tetragonal Li2SnF6 (P42/mnm), T = 300 K by r²SCAN → phonon thermal conductivity 2.6 W/(m·K), κ_lat without phonon-isotope scattering 2.6 W/(m·K), lattice thermal conductivity at a grain size of 100 nm 2.3 W/(m·K), phonon thermal diffusivity D_ph 0.86 mm²/s, heat capacity at constant volume (C_v) 3.04 MJ/(m³ K), heat-capacity-weighted phonon–phonon linewidth in per cent of frequency 5.8